Simulation summary

* RbYTe2 (space group P6_3/mmc, No. 194): HSE06+SOC undoped electrical conductivity over relaxation time at 900 K 0.00021 ×10¹⁸ per Ω m s
* Cu2GaBSe4 (space group I-4, No. 82): r2SCAN+SOC undoped electrical conductivity over relaxation time at 900 K 0.0026 ×10¹⁸ per Ω m s
* RhSbAs (space group P21/c): r2SCAN+SOC (remark: The undoped crystal's own electrons and holes change the coefficient by 10 μV/K or more up to 10¹⁹ per cm³ at 600 K and up to 10²⁰ at 900 K, and the second set's often at heavier doping and lower temperature too. Those values hang on the gap, and on giving electrons and holes the same relaxation time. r2SCAN usually makes a gap too narrow. HSE06 gives these bands a gap of 0.59 eV) undoped electrical conductivity over relaxation time at 300 K 0.0019 ×10¹⁸ per Ω m s, undoped electrical conductivity over relaxation time at 600 K 0.27 ×10¹⁸ per Ω m s, undoped electrical conductivity over relaxation time at 900 K 1.9 ×10¹⁸ per Ω m s
* Ag2HgGeTe4 (space group I-4): HSE06+SOC undoped electrical conductivity over relaxation time at 300 K 0.0016 ×10¹⁸ per Ω m s, undoped electrical conductivity over relaxation time at 600 K 0.10 ×10¹⁸ per Ω m s, undoped electrical conductivity over relaxation time at 900 K 0.46 ×10¹⁸ per Ω m s
* CdAl4Sb4S (space group R3m): r2SCAN+SOC (remark: The undoped crystal's own electrons and holes change the coefficient by 10 μV/K or more up to 10¹⁸ per cm³ at 900 K, and the second set's often at heavier doping and lower temperature too. Those values hang on the gap, and on giving electrons and holes the same relaxation time. r2SCAN usually makes a gap too narrow. HSE06 gives these bands a gap of 1.14 eV) intrinsic σ/τ along the a axis at 600 K 0.00083 ×10¹⁸ per Ω m s, intrinsic σ/τ along the a axis at 900 K 0.021 ×10¹⁸ per Ω m s, intrinsic electrical conductivity in the c direction divided by the relaxation time at 600 K 0.00062 ×10¹⁸ per Ω m s, intrinsic electrical conductivity in the c direction divided by the relaxation time at 900 K 0.014 ×10¹⁸ per Ω m s
* ZnInAsSe (space group R3m, No. 160): HSE06+SOC undoped electrical conductivity over relaxation time at 600 K 0.00039 ×10¹⁸ per Ω m s, undoped electrical conductivity over relaxation time at 900 K 0.014 ×10¹⁸ per Ω m s
* Ge2Sb2S5 (space group P-3m1, No. 164): r2SCAN+SOC (remark: The undoped crystal's own electrons and holes change the coefficient by 10 μV/K or more up to 10²⁰ per cm³ at 300 K, up to 10²⁰ at 600 K and up to 10²¹ at 900 K, and the second set's often at heavier doping and lower temperature too. Those values, of which some even have their sign reversed, hang on the overlap, and on giving electrons and holes the same relaxation time. r2SCAN can close a real gap. HSE06 gives these bands a gap of 0.07 eV) intrinsic σ/τ along the a axis at 300 K 10 ×10¹⁸ per Ω m s, intrinsic σ/τ along the a axis at 600 K 16 ×10¹⁸ per Ω m s, intrinsic σ/τ along the a axis at 900 K 21 ×10¹⁸ per Ω m s, intrinsic electrical conductivity in the c direction divided by the relaxation time at 300 K 6.4 ×10¹⁸ per Ω m s, intrinsic electrical conductivity in the c direction divided by the relaxation time at 600 K 7.2 ×10¹⁸ per Ω m s, intrinsic electrical conductivity in the c direction divided by the relaxation time at 900 K 7.7 ×10¹⁸ per Ω m s
* ordered Ba0.5Sr1.5Ge (space group Pmc2_1, No. 26): r2SCAN+SOC (remark: The undoped crystal's own electrons and holes change the coefficient by 10 μV/K or more up to 10¹⁸ per cm³ at 600 K and up to 10¹⁹ at 900 K, and the second set's often at heavier doping and lower temperature too. Those values, of which some even have their sign reversed, hang on the gap, and on giving electrons and holes the same relaxation time. r2SCAN usually makes a gap too narrow. HSE06 gives these bands a gap of 0.54 eV) undoped electrical conductivity over relaxation time at 300 K 0.0011 ×10¹⁸ per Ω m s, undoped electrical conductivity over relaxation time at 600 K 0.10 ×10¹⁸ per Ω m s, undoped electrical conductivity over relaxation time at 900 K 0.60 ×10¹⁸ per Ω m s
* BiAlAsO6 (space group P-31c, No. 163): r2SCAN+SOC (remark: The undoped crystal's own electrons and holes change the coefficient by 10 μV/K or more up to 10²¹ per cm³ at 300 K, up to 10²¹ at 600 K and up to 10²¹ at 900 K, and the second set's often at heavier doping and lower temperature too. Those values hang on the overlap, and on giving electrons and holes the same relaxation time. r2SCAN can close a real gap. HSE06 gives these bands no gap) intrinsic σ/τ along the a axis at 300 K 87 ×10¹⁸ per Ω m s, intrinsic σ/τ along the a axis at 600 K 100 ×10¹⁸ per Ω m s, intrinsic σ/τ along the a axis at 900 K 110 ×10¹⁸ per Ω m s, intrinsic electrical conductivity in the c direction divided by the relaxation time at 300 K 170 ×10¹⁸ per Ω m s, intrinsic electrical conductivity in the c direction divided by the relaxation time at 600 K 190 ×10¹⁸ per Ω m s, intrinsic electrical conductivity in the c direction divided by the relaxation time at 900 K 200 ×10¹⁸ per Ω m s
* BaIn2 (space group Imma, No. 74): r2SCAN+SOC (remark: The undoped crystal's own electrons and holes change the coefficient by 10 μV/K or more up to 10²¹ per cm³ at 300 K, up to 10²¹ at 600 K and up to 10²¹ at 900 K, and the second set's often at heavier doping and lower temperature too. Those values hang on the overlap, and on giving electrons and holes the same relaxation time. r2SCAN can close a real gap. HSE06 gives these bands no gap) intrinsic electrical conductivity in the c direction divided by the relaxation time at 300 K 79 ×10¹⁸ per Ω m s, intrinsic electrical conductivity in the c direction divided by the relaxation time at 600 K 78 ×10¹⁸ per Ω m s, intrinsic electrical conductivity in the c direction divided by the relaxation time at 900 K 79 ×10¹⁸ per Ω m s
* Cu2HgSiSe4 (space group I-42m): r2SCAN+SOC (remark: The undoped crystal's own electrons and holes change the coefficient by 10 μV/K or more up to 10¹⁸ per cm³ at 300 K, up to 10¹⁹ at 600 K and up to 10²⁰ at 900 K, and the second set's often at heavier doping and lower temperature too. Those values, of which some even have their sign reversed, hang on the gap, and on giving electrons and holes the same relaxation time. r2SCAN usually makes a gap too narrow. HSE06 gives these bands a gap of 0.88 eV) intrinsic σ/τ along the a axis at 300 K 0.029 ×10¹⁸ per Ω m s, intrinsic σ/τ along the a axis at 600 K 0.51 ×10¹⁸ per Ω m s, intrinsic σ/τ along the a axis at 900 K 1.8 ×10¹⁸ per Ω m s, intrinsic electrical conductivity in the c direction divided by the relaxation time at 300 K 0.030 ×10¹⁸ per Ω m s, intrinsic electrical conductivity in the c direction divided by the relaxation time at 600 K 0.49 ×10¹⁸ per Ω m s, intrinsic electrical conductivity in the c direction divided by the relaxation time at 900 K 1.4 ×10¹⁸ per Ω m s
* LiBa2Si3 (space group Fddd, No. 70): r2SCAN+SOC (remark: The undoped crystal's own electrons and holes change the coefficient by 10 μV/K or more up to 10¹⁹ per cm³ at 300 K, up to 10²⁰ at 600 K and up to 10²¹ at 900 K, and the second set's often at heavier doping and lower temperature too. Those values, of which some even have their sign reversed, hang on the gap, and on giving electrons and holes the same relaxation time. r2SCAN usually makes a gap too narrow. HSE06 gives these bands a gap of 0.34 eV) undoped electrical conductivity over relaxation time at 300 K 0.051 ×10¹⁸ per Ω m s, undoped electrical conductivity over relaxation time at 600 K 1.1 ×10¹⁸ per Ω m s, undoped electrical conductivity over relaxation time at 900 K 3.3 ×10¹⁸ per Ω m s
* ordered Hg0.5Cd0.5Se (space group P3m1, No. 156): r2SCAN+SOC (remark: The undoped crystal's own electrons and holes change the coefficient by 10 μV/K or more up to 10¹⁹ per cm³ at 300 K, up to 10¹⁹ at 600 K and up to 10²⁰ at 900 K, and the second set's often at heavier doping and lower temperature too. Those values, of which some even have their sign reversed, hang on the gap, and on giving electrons and holes the same relaxation time. r2SCAN usually makes a gap too narrow. HSE06 gives these bands a gap of 0.47 eV) intrinsic σ/τ along the a axis at 300 K 0.26 ×10¹⁸ per Ω m s, intrinsic σ/τ along the a axis at 600 K 0.98 ×10¹⁸ per Ω m s, intrinsic σ/τ along the a axis at 900 K 2.0 ×10¹⁸ per Ω m s, intrinsic electrical conductivity in the c direction divided by the relaxation time at 300 K 0.19 ×10¹⁸ per Ω m s, intrinsic electrical conductivity in the c direction divided by the relaxation time at 600 K 0.79 ×10¹⁸ per Ω m s, intrinsic electrical conductivity in the c direction divided by the relaxation time at 900 K 1.7 ×10¹⁸ per Ω m s
* stannite CuZn2InSe4: r2SCAN+SOC (remark: The undoped crystal's own electrons and holes change the coefficient by 10 μV/K or more up to 10¹⁸ per cm³ at 600 K and up to 10¹⁹ at 900 K, and the second set's often at heavier doping and lower temperature too. Those values, of which some even have their sign reversed, hang on the gap, and on giving electrons and holes the same relaxation time. r2SCAN usually makes a gap too narrow. HSE06 gives these bands a gap of 1.37 eV) undoped electrical conductivity over relaxation time at 600 K 0.0080 ×10¹⁸ per Ω m s, undoped electrical conductivity over relaxation time at 900 K 0.13 ×10¹⁸ per Ω m s
* Ga2SnTe (space group I-42d, No. 122): r2SCAN+SOC (remark: The undoped crystal's own electrons and holes change the coefficient by 10 μV/K or more up to 10¹⁹ per cm³ at 600 K and up to 10¹⁹ at 900 K, and the second set's often at heavier doping and lower temperature too. Those values, of which some even have their sign reversed, hang on the gap, and on giving electrons and holes the same relaxation time. r2SCAN usually makes a gap too narrow. HSE06 gives these bands a gap of 0.56 eV) undoped electrical conductivity over relaxation time at 300 K 0.015 ×10¹⁸ per Ω m s, undoped electrical conductivity over relaxation time at 600 K 0.25 ×10¹⁸ per Ω m s, undoped electrical conductivity over relaxation time at 900 K 0.88 ×10¹⁸ per Ω m s
* enargite-type Cu3PSe4: r2SCAN+SOC (remark: The undoped crystal's own electrons and holes change the coefficient by 10 μV/K or more up to 10¹⁹ per cm³ at 600 K and up to 10²⁰ at 900 K, and the second set's often at heavier doping and lower temperature too. Those values, of which some even have their sign reversed, hang on the gap, and on giving electrons and holes the same relaxation time. r2SCAN usually makes a gap too narrow. HSE06 gives these bands a gap of 1.02 eV) intrinsic electrical conductivity in the c direction divided by the relaxation time at 300 K 0.0017 ×10¹⁸ per Ω m s, intrinsic electrical conductivity in the c direction divided by the relaxation time at 600 K 0.099 ×10¹⁸ per Ω m s, intrinsic electrical conductivity in the c direction divided by the relaxation time at 900 K 0.61 ×10¹⁸ per Ω m s